First-principles data

Task: estimate the r2SCAN+rVV10 result for HgBi2 [P-3m1].
Answer: Cv(50 K) 57.0 J/(mol K), Cv(100 K) 69.3 J/(mol K), Cv(200 K) 73.5 J/(mol K), Cv(298 K) 74.1 J/(mol K), Cv(600 K) 74.7 J/(mol K) and Cv(1000 K) 74.7 J/(mol K)

Q: What does r2SCAN give for Er3NiGaS7 [P63]?
A: The Cv(50 K) is 74 J/(mol K), the Cv(100 K) is 164 J/(mol K), the Cv(200 K) is 247 J/(mol K), the Cv(298 K) is 274 J/(mol K), the Cv(600 K) is 293 J/(mol K) and the Cv(1000 K) is 296 J/(mol K).

Q: What does r2SCAN give for Mg2V2O7 [C2/m]?
A: The Cv(50 K) is 26 J/(mol K), the Cv(100 K) is 79 J/(mol K), the Cv(200 K) is 157 J/(mol K), the Cv(298 K) is 199 J/(mol K), the Cv(600 K) is 249 J/(mol K) and the Cv(1000 K) is 264 J/(mol K).
In experiments on Mg2V2O7 (triclinic, P-1), the heat capacity is 203.47 J/(mol K) (298 K).

Q: What does r2SCAN give for Ba2Cu2SeSF2 [P4mm]?
A: The Cv(50 K) is 76.0 J/(mol K), the Cv(100 K) is 136.8 J/(mol K), the Cv(200 K) is 178.4 J/(mol K), the Cv(298 K) is 189.6 J/(mol K), the Cv(600 K) is 196.8 J/(mol K) and the Cv(1000 K) is 198.4 J/(mol K).

Task: estimate the r2SCAN+rVV10 result for BiAlS3 [P21/c].
Answer: Cv(50 K) 31.0 J/(mol K), Cv(100 K) 63.0 J/(mol K), Cv(200 K) 98.5 J/(mol K), Cv(298 K) 111.5 J/(mol K), Cv(600 K) 121.0 J/(mol K) and Cv(1000 K) 123.5 J/(mol K)

Task: estimate the r2SCAN+rVV10 result for K2Sn2Se5 [C2/c].
Answer: Cv(50 K) 101.7 J/(mol K), Cv(100 K) 170.1 J/(mol K), Cv(200 K) 207.0 J/(mol K), Cv(298 K) 216.0 J/(mol K), Cv(600 K) 222.3 J/(mol K) and Cv(1000 K) 224.1 J/(mol K)

Q: What does r2SCAN give for Ag3Zn4F12 [Im-3]?
A: The Cv(50 K) is 116 J/(mol K), the Cv(100 K) is 253 J/(mol K), the Cv(200 K) is 382 J/(mol K), the Cv(298 K) is 426 J/(mol K), the Cv(600 K) is 462 J/(mol K) and the Cv(1000 K) is 469 J/(mol K).

Q: What does r2SCAN give for BaGd2O4 [Fd-3m]?
A: The Cv(50 K) is 35.7 J/(mol K), the Cv(100 K) is 77.7 J/(mol K), the Cv(200 K) is 129.5 J/(mol K), the Cv(298 K) is 150.5 J/(mol K), the Cv(600 K) is 168.0 J/(mol K) and the Cv(1000 K) is 172.2 J/(mol K).

Task: estimate the r2SCAN result for Co2NbSn [Fm-3m].
Answer: Cv(50 K) 22.0 J/(mol K), Cv(100 K) 61.2 J/(mol K), Cv(200 K) 87.2 J/(mol K), Cv(298 K) 94.0 J/(mol K), Cv(600 K) 98.4 J/(mol K) and Cv(1000 K) 99.2 J/(mol K)

Q: What does r2SCAN give for ordered Na0.5Li0.5NbSe2 [P-3m1]?
A: The Cv(50 K) is 19.6 J/(mol K), the Cv(100 K) is 55.2 J/(mol K), the Cv(200 K) is 84.0 J/(mol K), the Cv(298 K) is 92.4 J/(mol K), the Cv(600 K) is 98.0 J/(mol K) and the Cv(1000 K) is 99.2 J/(mol K).

Q: What does r2SCAN+U give for ZnMn2O6 [P-31m]?
A: The Cv(50 K) is 19.8 J/(mol K), the Cv(100 K) is 61.2 J/(mol K), the Cv(200 K) is 131.4 J/(mol K), the Cv(298 K) is 170.1 J/(mol K), the Cv(600 K) is 207.9 J/(mol K) and the Cv(1000 K) is 218.7 J/(mol K).

Q: What does r2SCAN+U give for Rb2CaMnF6 [Fm-3m]?
A: The Cv(50 K) is 79 J/(mol K), the Cv(100 K) is 148 J/(mol K), the Cv(200 K) is 206 J/(mol K), the Cv(298 K) is 227 J/(mol K), the Cv(600 K) is 243 J/(mol K) and the Cv(1000 K) is 247 J/(mol K).

Task: estimate the r2SCAN result for Li3AlBi2 [Ibam].
Answer: Cv(50 K) 54.0 J/(mol K), Cv(100 K) 91.8 J/(mol K), Cv(200 K) 127.8 J/(mol K), Cv(298 K) 138.6 J/(mol K), Cv(600 K) 147.0 J/(mol K) and Cv(1000 K) 148.8 J/(mol K)

Q: What does r2SCAN give for FeRuTe4 [P2/m]?
A: The Cv(50 K) is 37.2 J/(mol K), the Cv(100 K) is 93.6 J/(mol K), the Cv(200 K) is 131.4 J/(mol K), the Cv(298 K) is 141.0 J/(mol K), the Cv(600 K) is 147.6 J/(mol K) and the Cv(1000 K) is 148.8 J/(mol K).

Q: What does r2SCAN+rVV10 give for GeS2 [Ibam]?
A: The Cv(50 K) is 20.7 J/(mol K), the Cv(100 K) is 37.2 J/(mol K), the Cv(200 K) is 57.0 J/(mol K), the Cv(298 K) is 65.4 J/(mol K), the Cv(600 K) is 72.3 J/(mol K) and the Cv(1000 K) is 73.8 J/(mol K).
Experimentally, GeS2 (phase not stated) has a heat capacity of 15.702 cal/(mol K) (298 K).

Q: What does r2SCAN give for Rb3(CO3)F [R-3c]?
A: The Cv(50 K) is 70.4 J/(mol K), the Cv(100 K) is 115.2 J/(mol K), the Cv(200 K) is 143.2 J/(mol K), the Cv(298 K) is 156.8 J/(mol K), the Cv(600 K) is 180.0 J/(mol K) and the Cv(1000 K) is 190.4 J/(mol K).

Q: What does r2SCAN give for CsAcMo2O8 [P-3m1]?
A: The Cv(50 K) is 94 J/(mol K), the Cv(100 K) is 148 J/(mol K), the Cv(200 K) is 204 J/(mol K), the Cv(298 K) is 234 J/(mol K), the Cv(600 K) is 275 J/(mol K) and the Cv(1000 K) is 289 J/(mol K).

Q: What does r2SCAN+rVV10 give for Na3Y2ScSe6 [C2/m]?
A: The Cv(50 K) is 96 J/(mol K), the Cv(100 K) is 209 J/(mol K), the Cv(200 K) is 271 J/(mol K), the Cv(298 K) is 286 J/(mol K), the Cv(600 K) is 296 J/(mol K) and the Cv(1000 K) is 298 J/(mol K).

Q: What does r2SCAN give for CeFe2Si2 [I4/mmm]?
A: The Cv(50 K) is 23.0 J/(mol K), the Cv(100 K) is 62.0 J/(mol K), the Cv(200 K) is 99.5 J/(mol K), the Cv(298 K) is 112.0 J/(mol K), the Cv(600 K) is 121.5 J/(mol K) and the Cv(1000 K) is 123.5 J/(mol K).

Q: What does r2SCAN give for VSe [P63/mmc]?
A: The Cv(50 K) is 11.0 J/(mol K), the Cv(100 K) is 29.8 J/(mol K), the Cv(200 K) is 43.2 J/(mol K), the Cv(298 K) is 46.8 J/(mol K), the Cv(600 K) is 49.0 J/(mol K) and the Cv(1000 K) is 49.6 J/(mol K).

Task: estimate the r2SCAN result for Ba3Sc2MoO9 [P-3m1].
Answer: Cv(50 K) 60 J/(mol K), Cv(100 K) 147 J/(mol K), Cv(200 K) 253 J/(mol K), Cv(298 K) 304 J/(mol K), Cv(600 K) 352 J/(mol K) and Cv(1000 K) 366 J/(mol K)

Q: What does r2SCAN+U give for MgTaV2O6 [P1]?
A: The Cv(50 K) is 18 J/(mol K), the Cv(100 K) is 62 J/(mol K), the Cv(200 K) is 143 J/(mol K), the Cv(298 K) is 187 J/(mol K), the Cv(600 K) is 231 J/(mol K) and the Cv(1000 K) is 242 J/(mol K).

Task: estimate the r2SCAN+U result for ZrMoO4 [C2/m].
Answer: Cv(50 K) 13.2 J/(mol K), Cv(100 K) 42.6 J/(mol K), Cv(200 K) 89.4 J/(mol K), Cv(298 K) 114.0 J/(mol K), Cv(600 K) 138.6 J/(mol K) and Cv(1000 K) 145.8 J/(mol K)

Task: estimate the r2SCAN+rVV10 result for 2H-WSe2.
Answer: Cv(50 K) 16.2 J/(mol K), Cv(100 K) 42.0 J/(mol K), Cv(200 K) 63.3 J/(mol K), Cv(298 K) 69.3 J/(mol K), Cv(600 K) 73.5 J/(mol K) and Cv(1000 K) 74.4 J/(mol K)
In experiments on it, the heat capacity is 72.6 J/(mol K) (298.15 K).

Q: What does r2SCAN give for tetragonal Nd2MoO6 [I41/acd]?
A: The Cv(50 K) is 35.1 J/(mol K), the Cv(100 K) is 81.9 J/(mol K), the Cv(200 K) is 143.1 J/(mol K), the Cv(298 K) is 173.7 J/(mol K), the Cv(600 K) is 207.9 J/(mol K) and the Cv(1000 K) is 217.8 J/(mol K).

Q: What does r2SCAN give for VRhAs [Pnma]?
A: The Cv(50 K) is 13.8 J/(mol K), the Cv(100 K) is 41.7 J/(mol K), the Cv(200 K) is 63.3 J/(mol K), the Cv(298 K) is 69.3 J/(mol K), the Cv(600 K) is 73.5 J/(mol K) and the Cv(1000 K) is 74.4 J/(mol K).

Q: What does r2SCAN+rVV10 give for C2H5Li2NO6S [Pna21]?
A: The Cv(50 K) is 39 J/(mol K), the Cv(100 K) is 85 J/(mol K), the Cv(200 K) is 153 J/(mol K), the Cv(298 K) is 202 J/(mol K), the Cv(600 K) is 296 J/(mol K) and the Cv(1000 K) is 352 J/(mol K).

Q: What does r2SCAN give for Sr2LaPtO6 [P21/c]?
A: The Cv(50 K) is 49 J/(mol K), the Cv(100 K) is 108 J/(mol K), the Cv(200 K) is 178 J/(mol K), the Cv(298 K) is 209 J/(mol K), the Cv(600 K) is 238 J/(mol K) and the Cv(1000 K) is 245 J/(mol K).

Task: estimate the r2SCAN result for BiPt3O8 [P63mc].
Answer: Cv(50 K) 40 J/(mol K), Cv(100 K) 85 J/(mol K), Cv(200 K) 168 J/(mol K), Cv(298 K) 221 J/(mol K), Cv(600 K) 276 J/(mol K) and Cv(1000 K) 290 J/(mol K)

Task: estimate the r2SCAN result for La2PdO4 [P4/ncc].
Answer: Cv(50 K) 32.9 J/(mol K), Cv(100 K) 71.4 J/(mol K), Cv(200 K) 123.2 J/(mol K), Cv(298 K) 146.3 J/(mol K), Cv(600 K) 166.6 J/(mol K) and Cv(1000 K) 171.5 J/(mol K)

Q: What does r2SCAN give for CuZn2GaSe4 [R3m]?
A: The Cv(50 K) is 76.0 J/(mol K), the Cv(100 K) is 139.2 J/(mol K), the Cv(200 K) is 180.0 J/(mol K), the Cv(298 K) is 190.4 J/(mol K), the Cv(600 K) is 196.8 J/(mol K) and the Cv(1000 K) is 198.4 J/(mol K).

Task: estimate the r2SCAN result for Li8TaO6 [P-1].
Answer: Cv(50 K) 20 J/(mol K), Cv(100 K) 76 J/(mol K), Cv(200 K) 198 J/(mol K), Cv(298 K) 270 J/(mol K), Cv(600 K) 342 J/(mol K) and Cv(1000 K) 362 J/(mol K)